r2SCAN+U gives Mn₂InO₅ (manganese indium oxide) in Cmcm, no. 63 a manganese 3d density of states at the Fermi energy per eV per manganese atom of 0.18, an indium 5s density of states at the Fermi energy per eV per indium atom of 0.001, an indium 5p density of states at the Fermi energy per eV per indium atom of 0.004 and an oxygen 2p density of states at the Fermi energy per eV per oxygen atom of 0.080.
DFT-r2SCAN predicts that Mo₂Cr₃C₂ (molybdenum chromium carbide) in C2/m, no. 12 has a molybdenum 4d density of states at the Fermi energy per eV per molybdenum atom of 0.56, a chromium 3d density of states at the Fermi energy per eV per chromium atom of 0.95 and a carbon 2p density of states at the Fermi energy per eV per carbon atom of 0.075.
DFT-r2SCAN predicts that intermetallic Ti₂WFe in P4/mmm, no. 123 has a titanium 3d density of states at the Fermi energy per eV per titanium atom of 0.79, a tungsten 5d density of states at the Fermi energy per eV per tungsten atom of 0.94 and an iron 3d density of states at the Fermi energy per eV per iron atom of 1.09.
r2SCAN+rVV10 predicts that La₄Se₃S in Cmmm, no. 65 has a lanthanum 5d density of states at the Fermi energy per eV per lanthanum atom of 0.77, a lanthanum 4f density of states at the Fermi energy per eV per lanthanum atom of 0.19, a selenium 4p density of states at the Fermi energy per eV per selenium atom of 0.061 and a sulfur 3p density of states at the Fermi energy per eV per sulfur atom of 0.051.